r2SCAN+rVV10 run on Sr2GaOsO6 (C2) finished: magnetic moment = 0.00 μ_B/atom
MACE-MPA-0 (machine-learned potential) run on rock-salt TaC (Fm-3m), -0.8% biaxial strain in the (001) plane (remark: without LO-TO splitting) finished: top zone-centre optical mode = 478 1/cm
r2SCAN+rVV10 run on LiCaGe₂ (Pnma) finished: magnetic moment = 0.00 μ_B/atom
r2SCAN+rVV10 run on CsScH₂As₂O₈ (P2₁/c) finished: magnetic moment = 0.00 μ_B/atom